K3CeY2Se6 (space group C2/m) was studied in r2SCAN+rVV10, where its gap slope with pressure equals -99.8 meV/GPa, its theoretical gap slope with log volume equals 3.99 eV, its theoretical least direct gap slope with log volume equals 3.97 eV, its log moment slope with log volume equals 0.09 and its hydrostatic bulk modulus equals 40.0 GPa.

Within DFT (r2SCAN), BrNaO2 (space group No. 14) is found to have an elastic constant (C11) of 57.9 GPa, an elastic constant (C12) of 10.2 GPa, an elastic constant (C13) of 8.4 GPa, an elastic constant (C22) of 36.0 GPa, an elastic constant (C23) of 18.0 GPa and an elastic constant (C33) of 24.3 GPa.

Within DFT (r2SCAN), Ni2Pt3Y (space group No. 191) is found to have a colour CIELAB (L*) of 83, a colour CIELAB (a*) of 1, a colour CIELAB (b*) of 2 and a colour CIELAB (C*) of 2.

Within HSE06 + spin-orbit coupling, hole-type charge carriers in AgAlF6Zn (space group No. 163) (remark: The holes are so heavy that they may hop rather than move in bands, which the calculation assumes) is found to have a Seebeck coefficient at 600 K (doping 1e+18 per cm³) of 848 μV/K, a Seebeck coefficient at 600 K (doping 1e+19 per cm³) of 650 μV/K, a Seebeck coefficient at 600 K (doping 1e+20 per cm³) of 451 μV/K and a Seebeck coefficient at 600 K (doping 1e+21 per cm³) of 252 μV/K.

Within DFT (r2SCAN), AlCo8Fe4Si3 (space group No. 221) is found to have a density of states within about 0.4 eV of the Fermi level of 0.234 states/eV per atom, a spin polarisation near the Fermi level of 38.13 % and a largest spin moment on one atom of 3.059 μB.

V6NiSi (space group Pm-3) was studied in DFT (r2SCAN) (remark: metallic, and in good metals electrons carry most of the heat), where its bulk over shear modulus equals 2.05, its longitudinal sound speed equals 7.28 km/s, its transverse sound speed equals 3.95 km/s, its mean sound speed equals 4.41 km/s, its Debye temperature equals 563 K and its minimum lattice thermal conductivity equals 1.6 W/(m K).

Within DFT (r2SCAN), Sn-119 Moessbauer spectrometry of Ba2PtRh3Sn4 (space group No. 115) is found to have a mean isomer shift against CaSnO3 or SnO2 of 1.83 mm/s.

The complex formed by a N substitutional on O and a F substitutional on O in OZn was studied in DFT (r2SCAN) (remark: F_O–N_O(+5) has rearranged away from the named sites; F_O–N_O(+5) may not be converged), where its transition level above valence band (+5/+1) equals -1.03 eV.

Within r2SCAN+U, CaCoO4Sr (space group No. 2) is found to have a hole mass (at 5° from the normal to the ac plane) of 7.2 m_e, a hole mass (at 5° from the normal to the bc plane) of 21 m_e and a hole mass (at 6° from c) of 30 m_e.

A (101) slab of FeMn4Ta5 (space group No. 123) (8.9 Å thin film) was studied in DFT-PBEsol (remark: doubtful), where its magnetic moment equals 0.4 μB/atom.

Within rVV10, InGa3Te3S (space group P3m1) (at 0.5 GPa) is found to have a lowest optical phonon at the zone centre (negative if imaginary) of 19.11 cm⁻¹.

HgPb2Sn2Te5 (space group No. 44) was studied in hybrid DFT (HSE06), where its volume equals 32 Å³/atom.

CoScZnZr (space group No. 99) ([001], [100] shear strain component = +3%) was studied in DFT-PBEsol, where its lowest optical phonon at the zone centre (negative if imaginary) equals 122.1 cm⁻¹.

Within DFT (r2SCAN), a (101) slab of alpha-CsF2H (terminated by a half-occupied layer of Cs, with F beneath) is found to have a surface energy of 0.2 J/m2.

Within DFT (r2SCAN), SrGa4Al2 (space group Immm) is found to have a quadrupole coupling size (Al) of 11.0 MHz and a highest NQR line (Al) of 3.09 MHz.

Within DFT (r2SCAN), AsMn3 (space group No. 223) is found to have a theoretical band gap of 0.0 eV.

AlB4V3 (space group No. 47) was studied in DFT (r2SCAN), where its magnetic moment equals 0.1 μB/atom.

IrSiY (space group No. 62) was studied in DFT (r2SCAN), where its states at the Fermi level equals 0.33 per eV per atom.

Within DFT-PBEsol, In2SSeTe (space group No. 9) is found to have a formation energy of -0.4 eV/atom.

Al4S3Se3 (space group No. 8) (under uniaxial strain of -0.5% in the [001] direction) was studied in PET-OMAD-S+D3(BJ) (machine-learned potential) (remark: without LO-TO splitting), where its highest zone-center phonon equals 502 cm-1.

Within r2SCAN+rVV10, a (001) slab of C16H12CdN10S2 (space group No. 2) (H-terminated, with CH, H, a half-occupied layer of C, a half-occupied layer of C, N, C and C beneath, from the bulk band edges) is found to have a surface ionization energy of 5.0 eV.

Within DFT (r2SCAN), Rh3SiZn2 (space group No. 65) is found to have an elastic constant (C44) of 102 GPa, an elastic constant (C55) of 100 GPa and an elastic constant (C66) of 87.9 GPa.

an Au(111) contact on Na2O(111) was studied in r2SCAN+rVV10 with HSE06 band edges (remark: this method failed a lab check: a barrier's change between two metals on one substrate), where its electron barrier equals 2.66 eV and its hole barrier equals 0.928 eV.

Within DFT (r2SCAN), Pd9Pt2Zn (space group No. 123) is found to have a states at the Fermi level of 1.24 per eV per atom.